DFT results

[DFT-r2SCAN] GaRuSc [Imma], (011) slab, top layer Sc, then Ru: E_vac − E_F = 3.95 eV
[DFT-PBEsol] AlAsIn₅Sb₅ [P3m1]: atomic volume = 32.6 Å³/atom
[DFT-r2SCAN] RhPt2P6 [Pbca]: ρ = 8.07 g/cc, decomposition energy ΔE_d (compound minus competing phases) = 53 meV per atom, cohesive energy per atom = 4.84 eV/atom, total DOS at the Fermi energy = 0.41 per eV per atom
[r2SCAN with HSE06 band edges] S₃SnSr [Pnma], Sn vacancy defect, at the chemical potential limit most favorable to the defect: defect formation energy of the +4 charge state for E_F at the valence band edge = 0.77 eV, defect formation energy of the +3 charge state for E_F at the valence band edge = 0.03 eV, defect formation energy of the +2 charge state for E_F at the valence band edge = 0.18 eV, defect formation energy of the 0 charge state for E_F at the valence band edge = 1.86 eV, defect formation energy of the -1 charge state for E_F at the valence band edge = 3.32 eV, defect formation energy of the -2 charge state for E_F at the valence band edge = 4.47 eV
[r2SCAN+rVV10] Sc2Te3 [P-31c]: band-gap shift per unit pressure = -77.4 meV/GPa, theoretical change in band gap per unit volumetric strain = 3.25 eV, theoretical hydrostatic deformation potential of the lowest direct gap (dE/d ln V) = 3.31 eV, bulk modulus = 42.0 GPa
[DFT-r2SCAN] Ba₂N₂Rh [I4/mmm]: density of states at the Fermi level = 0.68 per eV per atom
[DFT-r2SCAN] Ca2Pb [Fm-3m]: min. optical phonon freq. at Γ (imag. as negative) = 130.1 cm-1, orientation-averaged phonon thermal conductivity at 300 K = 4.274 W/(m·K), average κ_L at 300 K (isotopically pure) = 4.329 W/(m·K)
[r2SCAN+rVV10] Ta(110)/single-layer antimonene: W_ad (unrelaxed) = 1.715 J m⁻², interfacial spacing = 2.528 angstrom, WF of the contact = 4.942 eV, change in vacuum level upon adsorption of the 2D material = -0.620 eV
[Meep, on r2SCAN] Gd3ScO [Pm-3m]: wire-grid extinction ratio (ER) at λ = 365 nm = 19.0 dB, TM transmittance of the wire-grid polarizer at 365 nm = 63 %
[DFT-r2SCAN] Al₄Ca₂MgPt₃ [P4̄m2]: nearest-neighbour bond length d(Pt–Al) = 2.50 angstrom, nearest-neighbour bond length d(Mg–Al) = 2.65 angstrom, nearest-neighbour bond length d(Ca–Pt) = 3.19 angstrom
[MS-PBEl] Ge₄Ni₄Y₃ [Immm] (remark: doubtful: it includes the strain energy of another functional's geometry): E_f = -0.77 eV/atom
[r2SCAN+rVV10 with HSE06 band edges] orthorhombic CaSO₄(010)/tetragonal HfO₂(001) heterojunction, fit 3: E_v(CaSO₄) - E_v(HfO₂) = 0.0399 eV, E_c(CaSO₄) - E_c(HfO₂) = 1.95 eV
[G0W0+BSE] BaGeAs2O8 [C2/m], -2% biaxial strain in the (001) plane: binding energy E_bind of the lowest momentum-direct exciton = 0.745 eV, photon energy of the first optically allowed exciton resonance = 5.417 eV, refractive index at λ = 589 nm from the Bethe–Salpeter equation = 1.806
[r2SCAN with spin–orbit coupling] Ag₃P₇Sn [P2₁/m], valence-band holes (remark: The undoped crystal's own electrons and holes change the coefficient by 10 μV/K or more up to 10¹⁸ per cm³ at 600 K and up to 10¹⁹ at 900 K, and the second set's often at heavier doping and lower temperature too. Those values hang on the gap, and on giving electrons and holes the same relaxation time. r2SCAN usually makes a gap too narrow. HSE06 gives these bands a gap of 1.09 eV): S (300 K, doping 1e+18 cm⁻³) = 516 uV/K, S (300 K, doping 1e+19 cm⁻³) = 320 uV/K, S (300 K, doping 1e+20 cm⁻³) = 146 uV/K, S (300 K, doping 1e+21 cm⁻³) = 46 uV/K
[the study of a defect in HSE06 (with r2SCAN+rVV10's lattice and size correction)] hatchite (AgAs₂PbS₅Tl), As-site Pd: donor ionisation energy E_C − E_D calculated with HSE06 = 1.93 eV, E_A − E_VBM of the defect (HSE06) = 0.63 eV, min(E_T − E_V, E_C − E_T) for the deepest defect level in HSE06 = 0.63 eV
[DFT-r2SCAN] BiCY₂ [P6₃/mmc]: unscreened Drude plasma frequency ħω_p = 4.13 eV, lowest principal unscreened plasma frequency = 1.09 eV, position of the lowest plasmon resonance = 14.13 eV, α_s (opaque sample) = 47 %, width of the hyperbolic region = 0.24 eV
[HSEsol] Li2HgS2 [P-4m2]: theoretical direct gap E_g^dir = 1.96 eV, ρ = 4.85 g/cc, decomposition energy ΔE_d (compound minus competing phases) = 33 meV per atom
[r2SCAN+rVV10] C₆H₄ClIO [P2₁/c]: mean Bader basin volume V_Bader of C = 10.6 Å3, mean Bader basin volume V_Bader of H = 5.3 Å3, mean Bader basin volume V_Bader of O = 15.3 Å3, mean Bader basin volume V_Bader of I = 43.8 Å3, mean Bader basin volume V_Bader of Cl = 31.0 Å3
[DFT-r2SCAN] Sc2Co3Pt [P63/mmc]: Fermi-level DOS including spin-orbit effects = 0.50 per eV per atom, spin-orbit-corrected cohesive energy E_coh = 5.07 eV/atom
[DFT-HSE06] Cu₂MgSe₃SiTe [Cm], (001) slab, top layer half a plane of Cu, then 2 Se, from the bulk band edges: surface IP = 5.28 eV
[DFT-r2SCAN] CoMn₃Nb₂ [P6₃/mmc]: net magnetization = 0.00 μB per atom
[DFT-r2SCAN] calcite-type aluminum orthoborate, absolute temperature 600 K: lattice thermal conductivity along the a axis = 20 W/(m·K), b-axis lattice thermal conductivity = 20 W/(m·K), c-axis lattice thermal conductivity = 18 W/(m·K)
[DFT-r2SCAN] Ni₂Ti₃Zr₂ [C2/m]: reflectance (λ = 450 nm) = 53 %, reflectance (λ = 550 nm) = 51 %, reflectance (λ = 633 nm) = 55 %, reflectance (λ = 650 nm) = 56 %
[DFT-r2SCAN] barium zinc fluoride (BaZnF₄) [Pnma]: theoretical direct gap E_g^dir = 5.41 eV
[r2SCAN+rVV10] Cl₈MgNa₃Tl₃ [R3̄m]: conduction-band effective mass = 0.64 m0
[r2SCAN with spin–orbit coupling] GePtS [Pca2₁]: magnitude of the valence-band spin splitting = 32 meV, spin splitting Δ_CB = 74 meV
[DFT-r2SCAN] Ag₄BaIn₄ [P4₂/nmc]: barium 5d density of states at the Fermi energy per eV per barium atom = 0.66, silver 4d density of states at the Fermi energy per eV per silver atom = 0.053, indium 5s density of states at the Fermi energy per eV per indium atom = 0.090, indium 5p density of states at the Fermi energy per eV per indium atom = 0.50
[r2SCAN+U] F₈Mn₂MoNa [Cmmm]: density of states effective mass for electrons = 0.36 m0, 300 K effective density of conduction-band states N_C = 5.3e+18 per cm³, energy separation to the next conduction band of the same spin = 0.77 eV, exchange splitting between the conduction band minima of the two spin channels = 0.33 eV, hole eff. mass = 4.1 m0, effective hole mass for density of states calculations = 8.7 m0
[PBEsol+DMFT] C₅Nb₂RuW₂ [P3m1]: largest persistent d-electron local moment in the paramagnet = 0.098 μ_B, largest instantaneous d-shell magnetic moment = 1.657 μ_B, quasiparticle mass enhancement = 1.088
[DFT-r2SCAN] IrSr₃Zn₃ [C2/m]: bulk modulus B = 36 GPa
[PBEsol with spin–orbit coupling] Te₂Y [P4/nmm]: rms Fermi velocity √⟨v_F²⟩ = 1.12 ×10⁶ m/s, Allen–Dynes logarithmically averaged phonon energy = 9.2 meV, Allen–Dynes root-mean-square phonon frequency ω_2 = 11 meV, λ⟨(ħω)²⟩ = 53 meV², phonon energy ħω where cumulative λ(ω) reaches λ/2 = 9.5 meV, highest phonon energy ħω_max = 22 meV
[r2SCAN+rVV10] La₆SnTe₅ [C2/m]: nearest-neighbour bond length d(La–Sn) = 3.18 angstrom, nearest-neighbour bond length d(La–Te) = 3.24 angstrom